First-principles data

According to r2SCAN, trigonal LiMgAlF$_6$ [P321] has a largest ω$_{LO}$ among the polar modes of 724 cm⁻¹.